DFT results

Compound & Symmetry & Theory & Remark & Result \\
\hline
CeNiIrH2 & P63/mmc & DFT-r2SCAN & - & cell volume V 129.6 Å³; number of atoms in the cell 10 \\
tetragonal AuNb₇ & P4/mmm & optPBE-vdW & - & cell volume V 145.0 Å³; number of formula units Z 1 \\
tetragonal HgCuTe₂ & I-42d & r2SCAN+rVV10 & - & cell volume V 463.7 Å³; number of formula units Z 4 \\
trigonal TlGeSbI₆ & P312 & revTPSS & - & cell volume V (Z = 1) 386.4 Å³ \\
SbGa2As3 & Imm2 & DFT (LDA) & doubtful: it relaxed to a cell whose proportions differ from the given one's by over 8% & cell volume V 281.0 Å³; number of formula units Z 2 \\
monoclinic Al₃Ga₃Sb₂PAs₃ & Cm & PET-OMat-S (machine-learned potential) & - & cell volume V 601.5 Å³; number of atoms in the cell 24; volume per atom 25.06 Å³ \\
hcp barium & P6₃/mmc & DFT-r2SCAN & - & cell volume V (2 atoms) 132.0 Å³ \\
rhombohedral BiCs₆SbS₆ & R3m & PET-OMAD-S (machine-learned potential) & - & cell volume V (hexagonal axes) 1521 Å³; number of formula units Z 3; volume per atom 36.20 Å³ \\
triclinic In₂P₂S₂Te₅Se & P1 & PET-OMAD-S (machine-learned potential) & - & cell volume V (12 atoms) 360.0 Å³ \\
hexagonal close-packed nickel & - & DFT (LDA) & - & cell volume V 20.14 Å³; number of atoms in the cell 2 \\
Cr3Si & Pm-3n & DFT-PBEsol & - & cell volume V (8 atoms) 89.04 Å³ \\
rhombohedral PdNa₂Br₆ & R-3 & DFT (LDA) & - & cell volume V (hexagonal axes) 673.9 Å³; number of formula units Z 3 \\
chalcopyrite zinc germanium arsenide & - & DFT-r2SCAN & - & cell volume V (Z = 4) 361.3 Å³ \\
trigonal Ag₂RbSbS₄ & P3₂21 & revPBE & it relaxed far from the starting structure & cell volume V 777.6 Å³; number of atoms in the cell 24; volume per atom 32.40 Å³ \\
orthorhombic CuBa₂O₃ & Immm & DFT-PBEsol & - & cell volume V (Z = 2) 198.6 Å³ \\
cubic ZnTeSe₂ & I-43m & DFT-r2SCAN & - & cell volume V (Z = 12) 1493 Å³; volume per atom 31.11 Å³ \\
tetragonal CrZrB & P4/nmm & DFT-r2SCAN & - & cell volume V 77.17 Å³; number of formula units Z 2 \\
trigonal MoWSe₂Te₂ & P3m1 & rev-vdW-DF2 & - & cell volume V (12 atoms) 274.6 Å³ \\
BaZnSi & P-6m2 & DFT-PBEsol & - & cell volume V (Z = 1) 76.98 Å³; volume per atom 25.66 Å³ \\
trigonal Ag₉Pt₆F₂ & P-31m & DFT-r2SCAN & - & cell volume V (Z = 1) 269.6 Å³ \\
cubic nickel diphosphide & - & DFT-PBEsol & - & cell volume V 157.2 Å³; number of formula units Z 4; volume per atom 13.10 Å³ \\
monoclinic AlNaSe₂ & C2/c & r2SCAN+rVV10 & - & cell volume V 1564 Å³; number of formula units Z 16; volume per atom 24.44 Å³ \\
orthorhombic NbO(PO4) & Pnma & DFT-r2SCAN & - & cell volume V 409.6 Å³; number of formula units Z 4 \\
orthorhombic magnesium germanium nitride & - & DFT-PBEsol & - & cell volume V (16 atoms) 188.4 Å³; volume per atom 11.77 Å³ \\